| compound | space group | method | result |
|---|---|---|---|
| orthorhombic Rb3PS4 | Pnma, No. 62 | r²SCAN+rVV10 | volume of the conventional unit cell (32 atoms) 930.2 Å³; volume per atom 29.07 Å³ |
| LiKSO4 | I-4 | GGA-PBEsol | cell volume V (14 atoms) 221.1 Å³ |
| monoclinic Ag2In2SeS3 | C2, No. 5 | SevenNet-l3i5 (machine-learned potential) | volume of the unit cell 418.9 Å³; number of formula units Z 2; volume per atom 26.18 Å³ |
| tetragonal Mg2InAl | I4/mmm, No. 139 | r²SCAN | unit cell volume 165.8 Å³; number of formula units Z 2 |
| Pb5V3O12Cl | P63/m | r²SCAN+rVV10 | unit cell volume (Z = 2) 668.2 Å³ |
| tetragonal Cs2AuScI6 | P4/mmm, No. 123 | r²SCAN+rVV10 | unit cell volume 404.0 Å³; number of atoms in the cell 10; volume per atom 40.40 Å³ |
| tetragonal Zn5S4Se | I-4m2, No. 119 | MACE-MPA-0 (machine-learned potential) | unit cell volume 417.5 Å³; number of formula units Z 2 |
| HfZrC2 | R-3m | GGA-PBEsol | volume of the conventional unit cell (hexagonal axes) 149.7 Å³; number of atoms in the cell 12 |
| trigonal YScO3 | P3m1, No. 156 | MACE-MPA-0 (machine-learned potential) | cell volume (Z = 1) 63.34 Å³ |
| In3N | R-3c | r²SCAN | unit cell volume (hexagonal axes, 24 atoms) 469.0 Å³ |
| tetragonal AgCuHgSnS4 | I-4, No. 82 | AM05 | unit cell volume 360.7 Å³; number of formula units Z 2 |
| Ba7Nb28O43 | P2/m | r²SCAN | cell volume 1019 Å³; number of formula units Z 1; volume per atom 13.06 Å³ |
| Fe2P-type Pd2Ge | - | GGA-PBEsol | conventional cell volume 132.4 Å³; number of atoms in the cell 9; volume per atom 14.71 Å³ |
| SnGe2SeTe2 | P3m1 | DFT-LDA | conventional cell volume (6 atoms) 155.5 Å³; volume per atom 25.91 Å³ |
| rhombohedral LaZrN2 | R-3m, No. 166 | r²SCAN+rVV10 | cell volume (hexagonal axes, 12 atoms) 174.1 Å³ |
| orthorhombic HfWAu8 | Cmmm, No. 65 | OFR2 | unit-cell volume (20 atoms) 344.2 Å³ |
| monoclinic Ca2Nb2O7 | C2/m, No. 12 | r²SCAN | unit cell volume (22 atoms) 353.4 Å³ |
| tetragonal NaBaSF | P4/nmm, No. 129 | r²SCAN | cell volume (8 atoms) 180.5 Å³ |
| trigonal Ga3SbTe2 | P-3m1, No. 164 | GGA-PBEsol | cell volume (Z = 1) 143.6 Å³; volume per atom 23.94 Å³ |
| monoclinic CeAgO(AsO4) | C2/c, No. 15 | r²SCAN | volume of the unit cell 509.8 Å³; number of formula units Z 4 |
| HfV3N2 | Amm2 | GGA-PBEsol | unit cell volume 138.2 Å³; number of formula units Z 2 |
| trigonal Li2F | P-3m1, No. 164 | PBE+SOC | conventional cell volume 36.60 Å³; number of atoms in the cell 3; volume per atom 12.20 Å³ |
| trigonal NbWMoTe6 | P3m1, No. 156 | rVV10 | unit cell volume (Z = 1) 243.4 Å³; volume per atom 27.04 Å³ |
| Ca2OsO6 | P-3 | r²SCAN | unit cell volume (9 atoms) 105.1 Å³ |
| monoclinic RhBr3 | C2/m, No. 12 | rVV10 | volume of the unit cell (Z = 4) 425.0 Å³ |
| rhombohedral BaCr2Mo2O11 | R-3m, No. 166 | PBE+U | volume of the unit cell (hexagonal axes) 751.2 Å³; number of formula units Z 3 |
| monoclinic AgCuGa2Te2Se2 | C2, No. 5 | r²SCAN | volume of the unit cell 417.2 Å³; number of formula units Z 2; volume per atom 26.07 Å³ |
| hexagonal TiMoS4 | P-6m2, No. 187 | optB88-vdW | volume of the conventional unit cell (6 atoms) 113.0 Å³; volume per atom 18.84 Å³ |
| monoclinic Ga2Si2O7 | C2/m, No. 12 | r²SCAN | conventional cell volume 229.1 Å³; number of atoms in the cell 22; volume per atom 10.41 Å³ |
| Sc6ReO12 | R-3 | r²SCAN+rVV10 | volume of the unit cell (hexagonal axes) 639.0 Å³; number of atoms in the cell 57 |
| cubic Cs2TlLuF6 | Fm-3m, No. 225 | r²SCAN+rVV10 | unit cell volume (Z = 4) 860.4 Å³ |
| In2Ga2Sb3P | R3m | r²SCAN+D4 | unit cell volume (hexagonal axes, 24 atoms) 703.5 Å³ |